Simulation summary

r2SCAN+rVV10 gives Cs2Zn3TeS3 in Cm a unit cell volume (Z = 4) of 985.0 Å³.
DFT (r2SCAN) gives Ti2FeSb3 in P63/mmc a unit cell volume of 253.0 Å³ and a number of atoms in the cell of 12.
DFT (r2SCAN) predicts that Ta2WSi6 in C222 has a unit cell volume of 252.7 Å³, a number of atoms in the cell of 18 and a volume per atom of 14.04 Å³.
SevenNet-l3i5 (machine-learned potential) gives Sn3Pb5O8 in I4mm a unit cell volume of 657.1 Å³ and a number of atoms in the cell of 32.
PET-MAD-S 1.6 (machine-learned potential) predicts that InAlN2 in I-42d has a unit cell volume of 203.7 Å³ and a number of formula units Z of 4.
DFT (PBE) gives BAlP2 in P3m1 a unit cell volume of 64.56 Å³ and a number of formula units Z of 1.
MACE-MPA-0 (machine-learned potential) gives InGaNAs in R3m a unit cell volume (hexagonal axes) of 233.9 Å³ and a number of atoms in the cell of 12.
PBE+D3(BJ) predicts that CdO in Fm-3m has a unit cell volume of 106.7 Å³ and a number of atoms in the cell of 8.
SevenNet-0 (machine-learned potential) gives Ba2ZrSnO6 in P4/mmm a unit cell volume of 150.4 Å³ and a number of atoms in the cell of 10.
r2SCAN+U predicts that CsFeO2 in Fd-3m has a unit cell volume of 622.4 Å³ and a number of formula units Z of 8.
DFT (r2SCAN) predicts that Cd2SO in P4/mmm has a unit cell volume of 67.07 Å³ and a number of atoms in the cell of 4.
PET-MAD-S 1.6 (machine-learned potential) gives Mg4CdZnSe6 in P2/m a unit cell volume (12 atoms) of 248.3 Å³.
DFT (r2SCAN) gives Ti2TaMo5 in P42/mmc a unit cell volume (16 atoms) of 254.6 Å³ and a volume per atom of 15.91 Å³.
revPBE gives tetragonal TlS in I4/mcm a unit cell volume of 476.3 Å³, a number of formula units Z of 8 and a volume per atom of 29.77 Å³.
DFT (r2SCAN) predicts that YbAuHg in P-62m has a unit cell volume of 205.7 Å³ and a number of formula units Z of 3.
hybrid DFT (HSE06) predicts that HgMoIr2 in P4/mmm has a unit cell volume of 62.92 Å³ and a number of atoms in the cell of 4.